[GGA-PBEsol] Ti₇InH₂ (space group P6̄m2): volumetric mass density = 5.37 g/cc, density of states at the Fermi energy = 1.15 per eV per atom
[a learned potential, harmonic, on a structure that the potential relaxed and DFT didn't] Ba₃ZrTi₂O₉ (space group P3̄m1): frequency of the softest zone-centre optic mode with a machine-learning interatomic potential (negative when imaginary) = -145 cm-1, ML-potential frequency of the top Gamma-point phonon excluding the LO shift = 798 cm-1, lowest phonon frequency at cell-doubling wavevectors from a machine-learning potential (negative if imaginary) = -107 cm-1, wavenumber of the largest imaginary mode from a machine-learned force field (written as negative, 0 if absent) = -145 cm-1, highest phonon frequency from a machine-learned interatomic potential = 801 cm-1